DFT results

1T-TaSe$_2$/monolayer PdSe$_2$ junction; r²SCAN+rVV10; W$_{ad}$ (unrelaxed): 0.289 J m-2; out-of-plane spacing between the 2D layer and the electrode: 3.14 Å; WF of the contact: 4.85 eV
Ba$_2$OClF in P3m1; r²SCAN+rVV10; DOS effective mass m$_d$* of the conduction band: 0.45 m_0; conduction band effective density of states N$_c$ at 300 K: 7.7e+18 cm⁻³; energy separation to the next conduction band: 0.95 eV; hole effective mass m$_h$*: 6.9 m_0; hole density-of-states effective mass: 12 m_0; valence band effective density of states N$_v$ at 300 K: 1.1e+21 cm⁻³
Sc$_4$C$_2$Sb in Cmcm; r2SCAN meta-GGA; ħω_p: 2.04 eV; Fermi-surface rms average of v$_F$: 2.88 ×10⁵ m/s; resistivity–mean free path product (ρλ): 42.8 ×10⁻¹⁶ Ω m²; minimum plasma frequency: 0.84 eV; max. plasma freq.: 3.31 eV; ρλ along the most favorable axis: 18.5 ×10⁻¹⁶ Ω m²
CaCl2-type CaBr2 in Pnnm, at 300 K; r²SCAN+rVV10; κ$_L$: 1.6 W/m-K; lattice thermal conductivity κ$_{pure}$ of isotopically pure material: 1.6 W/m-K; κ$_{ph}$ with boundary scattering for 100 nm grains: 1.3 W/m-K; thermal diffusivity due to phonons: 1.2 mm²/s; constant-volume volumetric heat capacity ρc_v: 1.25 MJ/(m³ K); anharmonic phonon line width in % of frequency (heat-capacity-weighted average): 3.1